AgCuCdSiS4 (I-4, no. 82), (112) slab, outermost layer S, subsurface 2 S, from the bulk band edges by r²SCAN → surface ionisation energy 5.9 eV